Simulation summary

With r²SCAN+U+rVV10, we obtain for the rubidium cobalt palladium chloride Rb2CoPdCl6 (Fm-3m) an energy of formation of -1.42 eV per atom.